Computed values

Calculations on Mg3Cu3As4 in P-43m with GGA-PBE yield a conventional cell volume of 208.7 Å³, a number of atoms in the cell of 10 and a volume per atom of 20.87 Å³.